{"compound": "MnIn4SnS8", "space_group": "R3m, no. 160", "method": "r2SCAN", "band centre from the Fermi level (filled shells, Sn 5s) [eV]": -6.19, "electrons per atom (filled shells, Sn 5p)": 1.7, "electrons per atom (filled shells, S 3p)": 4.7, "band centre from the Fermi level (filled shells, S 3p) [eV]": -3.82}
{"compound": "CsNiNpSe3", "space_group": "P2_1/m, no. 11", "method": "r2SCAN+rVV10", "band centre from the Fermi level (filled shells, Np 5f) [eV]": -0.75, "electrons per atom (filled shells, Se 4p)": 4.7, "band centre from the Fermi level (filled shells, Se 4p) [eV]": -2.84}
{"compound": "Hg2GaCl", "space_group": "P2_1/m, no. 11", "method": "r2SCAN+rVV10", "band centre from the Fermi level (filled shells, Cl 3p) [eV]": -4.54}
{"compound": "TiSnSe4", "space_group": "P2/m, no. 10", "method": "r2SCAN+rVV10", "band centre from the Fermi level (filled shells, Se 4p) [eV]": -2.37}